Computed values

Calculations on Sc3Au9Zn2 (Immm) with r2SCAN yield an interband contribution to ε2 at 0.5 eV of 121, an interband contribution to ε2 at 0.75 eV of 66, an interband contribution to ε2 at 1 eV of 40, an interband contribution to ε2 at 1.25 eV of 29, an interband contribution to ε2 at 1.5 eV of 21 and an interband contribution to ε2 at 2 eV of 13. Calculations on Si at the Sb position in trigonal BaSb2O6 (P-31m) with r2SCAN with HSE06 band edges (remark: further charges may be stable) yield a 0–0 transition energy for electron capture starting from charge state 0 of 2.56 eV, an E_rel (e⁻ capture at q = 0) of 1.65 eV, an avg. phonon energy (e⁻ capture at q = 0) of 71 meV, a lower bound on the Huang–Rhys factor S for electron capture in charge state 0 of 23.2, a classical barrier for nonradiative electron capture in the 0 charge state of 0.12 eV and a photoluminescence peak energy for radiative recombination of a conduction-band electron with the defect in charge state 0 of 0.90 eV.